Calculated properties

We ran DFT (PBE) on Cd$_4$P$_6$ICl in C2 and found that its unit cell volume (24 atoms) is 577.4 Å³.

When Rh5PtAu2Zn4 in I4/mmm is calculated with DFT (PBEsol), the unit cell volume (Z = 2) is 335.9 Å³.

When Sr$_4$As$_2$BrCl in P2/m is calculated with r2SCAN+rVV10, the unit cell volume is 253.0 Å³ and the number of formula units Z is 1.

We ran r2SCAN meta-GGA on TlSe-type GaInTe$_2$ and found that its unit cell volume is 494.9 Å³ and its number of formula units Z is 4.

We ran HSE06 hybrid DFT on Ga$_3$In$_3$NPSb$_4$ in Pmm2 and found that its unit cell volume (Z = 1) is 318.7 Å³.

When Ta$_2$CB in P$\bar{6}$m2 is calculated with r2SCAN meta-GGA, the unit cell volume is 54.63 Å³, the number of atoms in the cell is 4 and the volume per atom is 13.66 Å³.

When NaC$_2$O$_3$N$_2$H$_3$ in P2$_1$/m is calculated with r2SCAN meta-GGA, the unit cell volume is 219.3 Å³, the number of atoms in the cell is 22 and the volume per atom is 9.970 Å³.

We ran revPBE on wurtzite aluminum arsenide in P6$_3$mc and found that its unit cell volume (Z = 2) is 96.48 Å³.